DFT results

With GGA-PBEsol, we obtain for trigonal Cd<sub>3</sub>HgS<sub>2</sub>Te<sub>2</sub> (space group P3m1, #156) (uniaxial strain ∥ [0001]: +2%) (remark: without LO-TO splitting) a highest zone-center phonon frequency of 269 cm⁻¹.